Simulation summary

According to PBEsol+DMFT, NbSn2PtSe8 in P2/m has a Sommerfeld coefficient of 15.50 mJ/(mol K²).
According to DFT-r2SCAN, YMnRuP2 in I-4m2 has an energy above the ground-state hull of 146 meV per atom, a cohesion energy of 5.09 eV per atom, a N(EF) of 0.53 per eV per atom, a Sommerfeld parameter γ from the bare DOS at EF of 6.25 mJ/(mol K²) and a volumetric mass density of 6.62 g/cc.